tetragonal CaRh2Al2 (P4/mbm) by DFT-r2SCAN => unit cell volume 161.1 Å³, number of formula units Z 2
tetragonal NiGa3 (P42/mnm) by PET-OMat-S (machine-learned potential) => cell volume (16 atoms) 263.4 Å³, volume per atom 16.47 Å³
tetragonal PdPtSi2 (P4mm) by DFT-PBEsol => unit cell volume 56.61 Å³, number of atoms in the cell 4
orthorhombic TiGa2 (Cmcm) by DFT-r2SCAN => unit cell volume 189.7 Å³, number of atoms in the cell 12
CaMnTe2O8 (C2/m) by DFT-PBEsol => volume of the unit cell 336.4 Å³, number of atoms in the cell 24
monoclinic K2Cd2SnTe4 (C2/m) by PET-MAD-S 1.6 (machine-learned potential) => unit cell volume (Z = 2) 632.5 Å³, volume per atom 35.14 Å³
Sc6Bi4SeS (C2/m) by BEEF-vdW => cell volume V (24 atoms) 600.3 Å³, volume per atom 25.01 Å³
MoGa5 (I4/mcm) by DFT-r2SCAN => volume of the unit cell (24 atoms) 428.2 Å³
orthorhombic ZrGe2O6 (Pbcn) by DFT (LDA) => conventional cell volume (Z = 4) 348.1 Å³
tetragonal Ta5Ru3 (P4/mmm) by MACE-MPA-0 (machine-learned potential) => unit cell volume (Z = 1) 131.4 Å³
zinc-blende AlAs (F-43m) by LAK => cell volume V (Z = 4) 188.3 Å³
tetragonal SiZr2GeO8 (P-4m2) by DFT-PBEsol => conventional cell volume 123.3 Å³, number of atoms in the cell 12